Simulation summary

At the r2SCAN level, Ag2Au8Al3 in Cmmm shows a ħω_p (intraband, unscreened) of 6.31 eV, a minimum unscreened plasma energy over polarizations of 5.63 eV, a plasmonic quality factor −ε_1/ε_2 at 633 nm of 1.7, a solar-weighted absorptance of an optically thick sample of 22 %, a T_vis of a 10 nm film of 33 % and a hyperbolic window width of 0.00 eV.

At the r2SCAN level, Zr2Pt9Ag in P4/mmm shows a real relative permittivity (n² − k²) at 633 nm of 6.2 and an imaginary part of the dielectric constant at a wavelength of 633 nm of 38.

At the evGW0@PBEsol level, VTlCs₂Se₄ in No. 121 shows a theoretical minimum direct band gap of 3.616 eV.

According to PBEsol, LiNiGe in P4/nmm has a bulk modulus B_0 of 47 GPa.

At the r2SCAN+rVV10 level, I41/amd TiO2(101) on P-6c2 BaTiSi3O9(11-20) shows a work of separation W_sep of 0.73 J/m², a shortest nearest-neighbour distance across the interface of 1.67 Å and an interface dipole Δ of 0.00 eV.

At the HSE06 level, VInCl₃ in No. 185 shows a theoretical smallest direct gap of 3.46 eV and a theoretical band gap including spin-orbit coupling of 3.28 eV.

According to r2SCAN, ScCaAsF₂ in No. 186 has a total magnetic moment per atom of 0.00 μB per atom.

According to r2SCAN, Sn₄IrRuMg₂ in No. 38 has a volume-normalised absorption cross-section of a small spherical particle in water over 400–700 nm of 12 μm²/μm³ and a volume-normalised absorption cross-section of a small spherical particle in water over 700–1350 nm of 6.1 μm²/μm³.